DFT results

Cu2NiSe3 (#187); rVV10 (remark: another spin order may be lower); net magnetisation 0.59 μB per formula unit
CaPd3Si2 (#12); DFT (r2SCAN); net magnetisation 0.00 μB per formula unit
Hf2FeCu (#225); DFT (r2SCAN); net magnetisation 0.30 μB per formula unit
Pt2Si3 (#194); DFT (r2SCAN); net magnetisation 0.00 μB per formula unit
KSc2W6Si6N18 (#12); DFT (r2SCAN); net magnetisation 0.00 μB per formula unit
LiCaCuS2 (#156); DFT (r2SCAN); net magnetisation 0.00 μB per formula unit
Y6Zr3O13Cl2F2 (R-3m); r2SCAN+rVV10; net magnetisation 0.00 μB per formula unit
La3SnSe3 (#161); r2SCAN+rVV10; net magnetisation 0.00 μB per formula unit
TaNiB (#63); r2SCAN+rVV10; net magnetisation 0.00 μB per formula unit
Sc4RuIr (#123); DFT (r2SCAN); net magnetisation 0.14 μB per formula unit
Ti6C3O4 (#166); r2SCAN+rVV10; net magnetisation 0.00 μB per formula unit
NbMo (#65); DFT (r2SCAN); net magnetisation 0.00 μB per formula unit
Rb3NiO2 (#136); r2SCAN+rVV10 (remark: the magnetic order is undecided); net magnetisation 1.00 μB per formula unit
Ba2CaAl3Si3 (#187); DFT (r2SCAN); net magnetisation 0.00 μB per formula unit
NaYO2 (C2/c); DFT (r2SCAN); net magnetisation 0.00 μB per formula unit
MnZn (#221); DFT (LDA) (remark: not the ground state); net magnetisation 2.66 μB per formula unit